First-principles data

NaMn3(HPO4)2(PO4) (space group C2/c)
functional: r2SCAN+U
elastic constant (C46): 9.6 GPa

C16H20Br4CdN6O8 (space group P-1, No. 2)
functional: r2SCAN+rVV10
elastic constant (C45): -4.2 GPa
elastic constant (C46): 6.1 GPa
elastic constant (C56): -0.6 GPa

Pr2US5 (space group Pnma, No. 62)
functional: DFT (r2SCAN)
elastic constant (C11): 110 GPa
elastic constant (C12): 55.3 GPa
elastic constant (C13): 45.0 GPa
elastic constant (C22): 151 GPa
elastic constant (C23): 51.7 GPa
elastic constant (C33): 127 GPa

PbMo2O5(SeO3)2 (space group P-1, No. 2)
functional: r2SCAN+rVV10
elastic constant (C11): 61.2 GPa
elastic constant (C12): 18.2 GPa
elastic constant (C13): 26.6 GPa
elastic constant (C22): 134 GPa
elastic constant (C23): 45.9 GPa
elastic constant (C33): 73.1 GPa

V4CrRu (space group Cmmm, No. 65)
functional: DFT (r2SCAN)
elastic constant (C44): 93.0 GPa
elastic constant (C55): 152 GPa
elastic constant (C66): 94.6 GPa

WMoSi4 (space group C2/m)
functional: DFT (r2SCAN)
elastic constant (C44): 211 GPa
elastic constant (C55): 209 GPa
elastic constant (C66): 216 GPa
elastic constant (C15): 13.7 GPa
elastic constant (C25): -7.3 GPa
elastic constant (C35): 29.7 GPa

Y2MnPdO6 (space group P21/c, No. 14)
functional: r2SCAN+U
elastic constant (C11): 269 GPa
elastic constant (C12): 161 GPa
elastic constant (C13): 119 GPa
elastic constant (C22): 321 GPa
elastic constant (C23): 142 GPa
elastic constant (C33): 267 GPa

BaMoO3 (space group C2221, No. 20)
functional: r2SCAN+U
elastic constant (C11): 190 GPa
elastic constant (C12): 82.0 GPa
elastic constant (C13): 53.1 GPa
elastic constant (C22): 191 GPa
elastic constant (C23): 69.8 GPa
elastic constant (C33): 126 GPa

Fe4Al13 (space group C2/m)
functional: DFT (r2SCAN)
elastic constant (C46): -12.5 GPa

AuSiF6 (space group P-1)
functional: DFT (r2SCAN)
elastic constant (C44): 23.5 GPa
elastic constant (C55): 24.8 GPa
elastic constant (C66): 13.8 GPa
elastic constant (C14): 13.6 GPa
elastic constant (C15): -10.3 GPa
elastic constant (C16): -2.7 GPa

Zr4GeC3 (space group P63/mmc, No. 194)
functional: DFT (r2SCAN)
elastic constant (C11): 358 GPa
elastic constant (C12): 96.1 GPa
elastic constant (C13): 103 GPa
elastic constant (C33): 323 GPa
elastic constant (C44): 133 GPa

Ba8Al10O5(BO3)12 (space group P-1)
functional: DFT (r2SCAN)
elastic constant (C24): 3.2 GPa
elastic constant (C25): 5.3 GPa
elastic constant (C26): 11.8 GPa
elastic constant (C34): -6.2 GPa
elastic constant (C35): 4.6 GPa
elastic constant (C36): 0.9 GPa

ScGaTe3 (space group Pnma)
functional: r2SCAN+rVV10
elastic constant (C44): 11.7 GPa
elastic constant (C55): 17.9 GPa
elastic constant (C66): 18.6 GPa

Ca2GeSe4 (space group Ama2, No. 40)
functional: r2SCAN+rVV10
elastic constant (C11): 57.5 GPa
elastic constant (C12): 20.1 GPa
elastic constant (C13): 34.8 GPa
elastic constant (C22): 55.5 GPa
elastic constant (C23): 19.5 GPa
elastic constant (C33): 80.8 GPa

Bi4Ru2O11 (space group P-1, No. 2)
functional: DFT (r2SCAN)
elastic constant (C44): 29.4 GPa
elastic constant (C55): 30.6 GPa
elastic constant (C66): 77.0 GPa
elastic constant (C14): 1.1 GPa
elastic constant (C15): -16.0 GPa
elastic constant (C16): 0.2 GPa

MgZr4Rh (space group P4/mmm)
functional: DFT (r2SCAN)
elastic constant (C11): 158 GPa
elastic constant (C12): 71.2 GPa
elastic constant (C13): 79.0 GPa
elastic constant (C33): 80.7 GPa
elastic constant (C44): 62.8 GPa
elastic constant (C66): 33.1 GPa

TaNbMo4 (space group Cmmm, No. 65)
functional: DFT (r2SCAN)
elastic constant (C11): 386 GPa
elastic constant (C12): 154 GPa
elastic constant (C13): 207 GPa
elastic constant (C22): 423 GPa
elastic constant (C23): 153 GPa
elastic constant (C33): 385 GPa

ScMgCu (space group P-62m, No. 189)
functional: DFT (r2SCAN)
elastic constant (C11): 97.8 GPa
elastic constant (C12): 55.7 GPa
elastic constant (C13): 66.3 GPa
elastic constant (C33): 83.1 GPa
elastic constant (C44): 49.9 GPa

Pd4Ga3Al (space group R3, No. 146)
functional: DFT (r2SCAN)
elastic constant (C11): 235 GPa
elastic constant (C12): 113 GPa
elastic constant (C13): 117 GPa
elastic constant (C33): 225 GPa
elastic constant (C44): 62.6 GPa
elastic constant (C14): 3.0 GPa

AgZn2AlTe4 (space group I-42m, No. 121)
functional: r2SCAN+rVV10 and r2SCAN
elastic constant (C11): 69.6 GPa
elastic constant (C12): 41.6 GPa
elastic constant (C13): 43.2 GPa
elastic constant (C33): 68.4 GPa
elastic constant (C44): 28.5 GPa
elastic constant (C66): 28.2 GPa

La5YGa6 (space group Cmmm, No. 65)
functional: DFT (r2SCAN)
elastic constant (C11): 106 GPa
elastic constant (C12): 19.1 GPa
elastic constant (C13): 45.5 GPa
elastic constant (C22): 110 GPa
elastic constant (C23): 46.8 GPa
elastic constant (C33): 82.5 GPa

KZrVF7 (space group Pnna, No. 52)
functional: r2SCAN+U
elastic constant (C11): 136 GPa
elastic constant (C12): 1.6 GPa
elastic constant (C13): 47.4 GPa
elastic constant (C22): 98.1 GPa
elastic constant (C23): -5.3 GPa
elastic constant (C33): 73.5 GPa

ScPd (space group Pnma, No. 62)
functional: DFT (r2SCAN)
elastic constant (C44): 34.1 GPa
elastic constant (C55): 34.9 GPa
elastic constant (C66): 46.2 GPa

K5V3F14 (space group Cccm, No. 66)
functional: r2SCAN+U
elastic constant (C11): 51.8 GPa
elastic constant (C12): 20.8 GPa
elastic constant (C13): 26.2 GPa
elastic constant (C22): 51.9 GPa
elastic constant (C23): 26.7 GPa
elastic constant (C33): 67.1 GPa

Y3CuTe2 (space group C2/m, No. 12)
functional: r2SCAN+rVV10
elastic constant (C11): 96.8 GPa
elastic constant (C12): 41.4 GPa
elastic constant (C13): 49.0 GPa
elastic constant (C22): 94.3 GPa
elastic constant (C23): 51.0 GPa
elastic constant (C33): 92.0 GPa

C12H16CdK2N12O16 (space group C2/m, No. 12)
functional: r2SCAN+rVV10
elastic constant (C11): 53.0 GPa
elastic constant (C12): 31.1 GPa
elastic constant (C13): 28.4 GPa
elastic constant (C22): 95.4 GPa
elastic constant (C23): 21.2 GPa
elastic constant (C33): 35.3 GPa

C20H14CdN16S2 (space group P-1, No. 2)
functional: r2SCAN+rVV10
elastic constant (C24): -2.5 GPa
elastic constant (C25): 0.9 GPa
elastic constant (C26): -6.5 GPa
elastic constant (C34): -11.2 GPa
elastic constant (C35): -9.4 GPa
elastic constant (C36): -0.5 GPa

Sr3Zn4Ge2 (space group C2/m, No. 12)
functional: DFT (r2SCAN)
elastic constant (C46): -6.0 GPa

Sc3GeS2 (space group Immm)
functional: DFT (r2SCAN)
elastic constant (C44): 52.4 GPa
elastic constant (C55): 89.0 GPa
elastic constant (C66): 54.2 GPa

MgZrRhGa (space group F-43m, No. 216)
functional: DFT (r2SCAN)
elastic constant (C11): 153 GPa
elastic constant (C12): 110 GPa
elastic constant (C44): 60.7 GPa

Ca2P (space group Fm-3m)
functional: r2SCAN+rVV10
elastic constant (C11): 118 GPa
elastic constant (C12): 15.2 GPa
elastic constant (C44): 21.9 GPa

SrPtSb2 (space group P21/m, No. 11)
functional: r2SCAN+rVV10
elastic constant (C46): -0.6 GPa